compound  symmetry  theory  result
Sr2Pd3InSb4  P-4m2  r2SCAN+rVV10  unit cell volume (Z = 1) 243.1 Å³
cubic BaSrScTaO6  F-43m  r2SCAN meta-GGA  unit cell volume (Z = 4) 544.8 Å³; volume per atom 13.62 Å³
monoclinic zinc metastannate (ZnSnO3)  C2/m  MACE-MPA-0+D3(BJ) (machine-learned potential)  unit cell volume (Z = 4) 249.4 Å³; volume per atom 12.47 Å³
CaMgGa2  Fm-3m  r2SCAN meta-GGA  unit cell volume 338.1 Å³; number of formula units Z 4